First-principles data

[r2SCAN+rVV10 with HSE06 band edges] Bi2Se2S (space group Pnma), interstitial Se, in the growth that favours it most: formation energy in the +2 charge state with the Fermi level at the valence band maximum = -0.03 eV, formation energy in the +1 charge state with the Fermi level at the valence band maximum = 0.81 eV, formation energy in the 0 charge state with the Fermi level at the valence band maximum = 1.26 eV, formation energy in the -1 charge state with the Fermi level at the valence band maximum = 3.09 eV, formation energy in the -2 charge state with the Fermi level at the valence band maximum = 4.12 eV
[r2SCAN + spin-orbit coupling] tetragonal AuPd2Mn (space group P4/mmm): Au orbital moment for magnetization along the c axis = 0.015 Bohr magnetons